First-principles data

[PET-OMat-S (machine-learned potential)] Co₃Ni₃Ge₂Si₂ (space group Cm, no. 8): cell volume V (Z = 2) = 249.5 Å³, volume per atom = 12.48 Å³
[LDA] KLiNb2Se6 (space group R3): cell volume V (hexagonal axes, 30 atoms) = 801.5 Å³
[r2SCAN] OsAsTe (space group P2₁/c, no. 14): cell volume V = 241.0 Å³, number of atoms in the cell = 12, volume per atom = 20.08 Å³
[r2SCAN] BaCu₂Sn₂ (space group P4/nmm, no. 129): cell volume V = 235.2 Å³, number of formula units Z = 2